When Ir5Ni (Amm2) (at 8 GPa) is calculated with v2-sregTM, the calculated electronic band gap is 0.00 eV.

We ran HISS on Co6NbSi5 (Cmmm) (P = 6 GPa) and found that its calculated electronic band gap is 0.00 eV.

When V2Cu2BaO8 (I-42d) is calculated with HSE06, the calculated electronic band gap is 3.61 eV.

We ran r2SCAN on EuTeO3Cl (Pnma) and found that its calculated electronic band gap is 0.47 eV.

We ran HSE06 on C12H12Cl4N2O4 (C2/c) and found that its calculated electronic band gap is 5.00 eV.

When a disordered solid solution of LuVxP1−xO4 (x = 0.25) (I41/amd) is calculated with HSE06, the calculated electronic band gap is 5.01 eV.

We ran RS-DDH on YHOSe (P21/m) and found that its calculated electronic band gap is 3.47 eV.

When TlPS2TeSe (P1) is calculated with B3LYP, the calculated electronic band gap is 1.91 eV.

We ran HSE06 on Hg4MgTe5 (P3m1) and found that its calculated electronic band gap is 0.29 eV.

We ran r²SCAN+rVV10 on Bi2Ba6SbAs (P21/c) and found that its calculated electronic band gap is 0.94 eV.

We ran OFR2 on SrGe2Te3 (P-3m1) and found that its calculated electronic band gap is 1.14 eV.

When Zn2Cd2SeTe3 (P3m1) is calculated with r²SCAN+rVV10, the calculated electronic band gap is 0.61 eV.